Calculated properties

r2SCAN+rVV10 run on C4H6CuN3 (#122) finished: formation energy per atom = -0.07 eV atom⁻¹
DFT (r2SCAN) run on Y4Pd3 (#166) finished: formation energy per atom = -0.72 eV atom⁻¹
vdW-DF run on CuMoO4 (#15) (remark: doubtful: it includes the strain energy of another functional's geometry) finished: formation energy per atom = -1.66 eV atom⁻¹ [lab value: CuMoO4 (P-1): formation enthalpy -226.6 kcal/mol]
r2SCAN+rVV10 run on SnIr2Se5 (#10) finished: formation energy per atom = -0.46 eV atom⁻¹
DFT (r2SCAN) run on Sn3Si2C3 (#42) (remark: doubtful: it relaxed to a cell whose proportions differ from the given one's by over 8%) finished: formation energy per atom = 0.62 eV atom⁻¹
DFT (r2SCAN) run on IrAl5 (#123) finished: formation energy per atom = -0.34 eV atom⁻¹
DFT-PBEsol run on K3Na2AgTe3 (#38) finished: formation energy per atom = -0.82 eV atom⁻¹
r2SCAN+rVV10 run on MgSn3Br2Cl6 (#12) finished: formation energy per atom = -1.30 eV atom⁻¹
DFT (r2SCAN) run on LaNi2Si2 (#139) finished: formation energy per atom = -0.78 eV atom⁻¹
DFT (r2SCAN) run on LaIr4Sn6 (#121) finished: formation energy per atom = -0.48 eV atom⁻¹
r2SCAN+U run on GdTi0.125Sc0.875O3 (#62), random-alloy phase finished: formation energy per atom = -3.85 eV atom⁻¹
DFT (r2SCAN) run on HfAl3Si (#71) finished: formation energy per atom = -0.28 eV atom⁻¹
r2SCAN+U run on Rb5CuPu6Cl36 (R3) finished: formation energy per atom = -1.74 eV atom⁻¹
DFT (r2SCAN) run on BaInAlTe4 (#23) finished: formation energy per atom = -1.02 eV atom⁻¹
r2SCAN+rVV10 run on C16H18Cl2N2Pd (#2) finished: formation energy per atom = -0.12 eV atom⁻¹
AM05 run on Hg2GeSiAs4 (#82) finished: formation energy per atom = 0.00 eV atom⁻¹
r2SCAN+rVV10 run on TiZr2SSe5 (P3m1) finished: formation energy per atom = -1.52 eV atom⁻¹
DFT-PBEsol run on InAlBSb3 (#31) finished: formation energy per atom = 0.20 eV atom⁻¹
DFT (r2SCAN) run on Pd3VS4 (P-43m) finished: formation energy per atom = -0.56 eV atom⁻¹
DFT (r2SCAN) run on Mg3PoO6 (#148) finished: formation energy per atom = -2.08 eV atom⁻¹
r2SCAN+rVV10 run on C16H16Cl2N4 (#2) finished: formation energy per atom = -0.04 eV atom⁻¹
DFT (r2SCAN) run on PbZn8Sn3O16 (#3) finished: formation energy per atom = -1.62 eV atom⁻¹
r2SCAN+rVV10 run on Tl2CuGeBr5 (Cmc21) finished: formation energy per atom = -0.69 eV atom⁻¹
DFT (r2SCAN) run on Cs3VO(CO3)(O2)2 (#8) finished: formation energy per atom = -1.81 eV atom⁻¹
r2SCAN+U+rVV10 run on PbMnInCl5 (#15) finished: formation energy per atom = -1.28 eV atom⁻¹
DFT (r2SCAN) run on IrZn2 (#139) finished: formation energy per atom = -0.23 eV atom⁻¹
r2SCAN+rVV10 run on (Bi0.6335As0.3665)2Te3 (#166), random-alloy phase finished: formation energy per atom = -0.15 eV atom⁻¹
r2SCAN+rVV10 run on SrGeBr4 (C2) finished: formation energy per atom = -1.45 eV atom⁻¹
r2SCAN+U run on Rb3NiO3 (C2/m) finished: formation energy per atom = -1.28 eV atom⁻¹
r2SCAN+rVV10 run on Zr2SbSe6 (#162) finished: formation energy per atom = -1.08 eV atom⁻¹
DFT (r2SCAN) run on TiV5Sn2O2 (#38) finished: formation energy per atom = -0.87 eV atom⁻¹
r2SCAN+rVV10 run on Ra3ThTe7 (#44) finished: formation energy per atom = -1.51 eV atom⁻¹